According to r2SCAN+rVV10, monoclinic AgPtTe4 (silver platinum telluride) (C2/m, no. 12) has a ρ_calc of 8.78 g/cm3.

According to r2SCAN+U, monoclinic SrMnP2O7 (P21/c, no. 14) has a ρ_calc of 3.62 g/cm3 and a decomposition energy (negative if stable) of -7 meV/atom.